Calculated properties

Ti3PdN [Imma]
functional: DFT (r2SCAN)
mean Bader charge (Ti): 1.43 e
mean Bader charge (Pd): -2.28 e
mean Bader charge (N): -2.01 e

CaScNi10 [Pmmm]
functional: DFT (r2SCAN)
quadrupole coupling size (Sc): 20.5 MHz
highest NQR line (Sc): 4.39 MHz

NaAsI4 [C2/c]
functional: r²SCAN+rVV10
energy above hull: 41 meV/atom
cohesive energy: 2.25 eV/atom
density: 4.54 g/cm³
formation energy with spin-orbit coupling: -0.572 eV/atom

tetragonal MgF2 (110) on monoclinic Nb2O5 (100)
functional: r²SCAN+rVV10 with HSE06 band edges
valence offset (film less substrate): -2.08 eV
conduction offset (film less substrate): 3.45 eV

PtAg2Zn [P4/mmm]
functional: DFT (r2SCAN)
elastic constant (C11): 184 GPa
elastic constant (C12): 138 GPa
elastic constant (C13): 119 GPa
elastic constant (C33): 186 GPa
elastic constant (C44): 66.1 GPa
elastic constant (C66): 69.7 GPa

Sr6Au2Ga [Fmmm]
functional: r²SCAN+rVV10
theoretical band gap with spin-orbit coupling: 0.00 eV

Cu2SiS3 [Cmc2_1], T/K = 300
functional: DFT (r2SCAN)
frequency below which heat is carried (50%): 36 cm-1
frequency below which heat is carried (90%): 64 cm-1

Pd2ZrPb3 [Fmm2]
functional: PET-OMAD-S (machine-learned potential)
shear modulus (Hill average): 15.37 GPa
Young's modulus (Hill average): 43.63 GPa
Poisson's ratio (Hill average): 0.419
longitudinal speed of sound in a polycrystal: 3.054 km/s
transverse speed of sound in a polycrystal: 1.140 km/s
elastic Debye temperature: 138.2 K